HfAgZnIn [P4mm, #99]
functional: PBEsol
volume of the unit cell: 72.22 Å³
number of atoms in the cell: 4
volume per atom: 18.05 Å³

CoF3 [R-3c, #167]
functional: PBE
remark: doubtful
volume of the unit cell (hexagonal axes, 24 atoms): 284.6 Å³
volume per atom: 11.86 Å³

Ba4CaTe5 [R-3m]
functional: PBEsol
volume of the unit cell (hexagonal axes): 1186 Å³
number of formula units Z: 3

Lu2MgO4 [Fd-3m]
functional: r²SCAN
volume of the unit cell: 756.6 Å³
number of atoms in the cell: 56

Rb4BeP2 [R-3m, #166]
functional: r2SCAN+rVV10
volume of the unit cell (hexagonal axes, Z = 3): 743.2 Å³
volume per atom: 35.39 Å³

In2Al10P4Bi3As5 [P1, #1]
functional: MACE-MPA-0 (machine-learned potential)
volume of the unit cell: 607.5 Å³
number of formula units Z: 1

Cs2AuInI6 [Pmn21, #31]
functional: MACE-MPA-0 (machine-learned potential)
volume of the unit cell: 931.2 Å³
number of formula units Z: 2
volume per atom: 46.56 Å³

SrSiP2 [I-42d, #122]
functional: HSEsol
volume of the unit cell (Z = 4): 357.0 Å³

4H-SiC
functional: PBEsol
volume of the unit cell: 83.85 Å³
number of formula units Z: 4

Nb2RuNiSn2 [I-42d, #122]
functional: r²SCAN
volume of the unit cell: 449.3 Å³
number of formula units Z: 4
volume per atom: 18.72 Å³

Cs2PbClBr5 [I4mm, #107]
functional: r²SCAN
volume of the unit cell: 664.7 Å³
number of atoms in the cell: 18

NiSb2Si2O10 [P-1]
functional: r2SCAN+U
volume of the unit cell (15 atoms): 180.4 Å³

BaLaNiO4 [Cmcm, #63]
functional: PET-OMAD-S (machine-learned potential)
volume of the unit cell (28 atoms): 380.8 Å³

Be2SeTe [I-42d, #122]
functional: PBEsol
volume of the unit cell: 310.3 Å³
number of formula units Z: 4

ordered In0.5Al0.5P0.5As0.5 [Cm, #8]
functional: PBEsol
volume of the unit cell: 192.3 Å³
number of atoms in the cell: 8

Zr2SnO6 [P42/mnm]
functional: HSE06
volume of the unit cell (18 atoms): 225.7 Å³

Ta2CN [P4/mmm, #123]
functional: PBE
volume of the unit cell: 43.30 Å³
number of formula units Z: 1

CoAl2B6 [R-3m]
functional: MACE-MPA-0 (machine-learned potential)
remark: not the ground state
volume of the unit cell (hexagonal axes, Z = 3): 218.9 Å³
volume per atom: 8.106 Å³

Pt3Cd7 [Im-3m, #229]
functional: PBEsol
volume of the unit cell: 819.7 Å³
number of formula units Z: 4
volume per atom: 20.49 Å³

SrSc2NbO6 [R32, #155]
functional: PBE
volume of the unit cell (hexagonal axes, Z = 3): 392.7 Å³
volume per atom: 13.09 Å³

CoV [P4/mmm, #123]
functional: HSE06
volume of the unit cell: 22.44 Å³
number of atoms in the cell: 2
volume per atom: 11.22 Å³

ZrSi2O6 [C2/c, #15]
functional: r²SCAN
volume of the unit cell (36 atoms): 462.2 Å³

KTl2LaCl6 [P21/c, #14]
functional: r2SCAN+rVV10
volume of the unit cell (Z = 2): 636.8 Å³

InAs
functional: rVV10
volume of the unit cell (Z = 4): 240.3 Å³

Fe2PtPdNi4 [Amm2, #38]
functional: EAM (force field)
volume of the unit cell (Z = 2): 190.5 Å³

InAl2As3 [P3m1]
functional: GFN1-xTB (tight binding)
volume of the unit cell (Z = 1): 138.8 Å³
volume per atom: 23.13 Å³

HT-K2LiAlF6
functional: r²SCAN
volume of the unit cell (hexagonal axes, 60 atoms): 741.6 Å³

TaWReAsP2 [Cm, #8]
functional: MACE-MPA-0 (machine-learned potential)
volume of the unit cell (Z = 4): 358.7 Å³

La2Se3 [P-3m1]
functional: PBEsol
volume of the unit cell: 144.1 Å³
number of atoms in the cell: 5
volume per atom: 28.82 Å³

HfZrN2O [I4mm, #107]
functional: r²SCAN
volume of the unit cell: 174.8 Å³
number of formula units Z: 2

InGaAlAsSb2 [P1, #1]
functional: PET-OMAD-S (machine-learned potential)
volume of the unit cell (Z = 1): 170.9 Å³

MgPd15Cu4 [P4/mmm]
functional: r²SCAN
volume of the unit cell (20 atoms): 286.6 Å³